r2SCAN predicts that copper indium aluminum sulfide (Cu2InAlS4) (space group I-4, #82) (T = 300 K) has a lattice thermal conductivity (a) of 6.4 W/(m K), a lattice thermal conductivity (b) of 6.4 W/(m K) and a lattice thermal conductivity (c) of 5.9 W/(m K). r2SCAN predicts that LiNdGeO4 (space group Pbcn, #60) (T = 600 K) has a lattice thermal conductivity of 2.5 W/(m K), an isotopically pure lattice thermal conductivity of 2.5 W/(m K), a lattice thermal conductivity in 100 nm grains of 2.1 W/(m K), a lattice thermal diffusivity of 0.77 mm²/s, an isochoric heat capacity of 3.24 MJ/(m³ K) and a heat capacity weighted anharmonic linewidth percent of frequency of 4.8.